Simulation summary

| compound | symmetry | theory | result |
|---|---|---|---|
| PoSe2 | C2/m, monoclinic | r2SCAN+D3(BJ) | unit cell volume 175.8 Å³; number of formula units Z 2 |
| rock-salt strontium telluride | Fm-3m, cubic | PBE | unit-cell volume (8 atoms) 303.9 Å³; volume per atom 37.99 Å³ |
| Ta3Ni | Pm-3n | r2SCAN | unit cell volume 130.4 Å³; number of formula units Z 2 |
| ordered Cd0.25Hg0.75S0.25Te0.75 | Amm2, orthorhombic | BEEF-vdW | volume of the unit cell (16 atoms) 563.9 Å³; volume per atom 35.24 Å³ |
| In5AlP4As2 | P3m1, trigonal | PET-MAD-S 1.6 (machine-learned potential) | unit cell volume 308.0 Å³; number of formula units Z 1 |
| NiRhAsO6 | P-31c | r2SCAN+U | conventional cell volume (18 atoms) 181.8 Å³; volume per atom 10.10 Å³ |
| Cr4Mn2CAs | P-3m1, trigonal | PET-OMat-S (machine-learned potential) | cell volume V (Z = 1) 90.92 Å³; volume per atom 11.37 Å³ |
| ordered Rb1.5Li0.5MnCl4 | P-3m1, trigonal | r2SCAN+U+rVV10 | volume of the unit cell (14 atoms) 395.1 Å³ |
| ordered Sn0.2Ge0.4Si0.4 | R3m, rhombohedral | HSE06 | volume of the conventional unit cell (hexagonal axes) 718.9 Å³; number of atoms in the cell 30 |
| Tl2MgSnS4 | I-42m, tetragonal | r2SCAN | unit cell volume (Z = 2) 410.9 Å³; volume per atom 25.68 Å³ |
| wurtzite CdS | P63mc | PBE+D3(BJ) | cell volume V 99.90 Å³; number of formula units Z 2 |
| BaLaBiZrO6 | R3, rhombohedral | BLYP | unit cell volume (hexagonal axes, 30 atoms) 542.2 Å³ |
| PuRu3C | Pm-3m | LDA | cell volume V 67.86 Å³; number of atoms in the cell 5 |
| rock-salt scandium arsenide | Fm-3m, cubic | PBEsol | unit cell volume (Z = 4) 158.4 Å³ |
| Li2Ag2TiS4 | I-42m, tetragonal | r2SCAN+D3(BJ) | unit cell volume 364.6 Å³; number of atoms in the cell 18 |
| Zr4Mo | C2/m, monoclinic | PET-OMAD-S (machine-learned potential) | cell volume (Z = 2) 203.8 Å³ |